Calculated properties

Lu4GeAs3 (space group Pm-3m)
functional: DFT-r2SCAN
compression modulus: 83 GPa

Pm-3n V3Sb(110) on Fm-3m Al(110)
functional: r2SCAN+rVV10
interface separation energy: 4.55 J m-2
shortest distance across the interface: 2.47 angstrom
ΔΦ (V3Sb relative to Al): -0.351 eV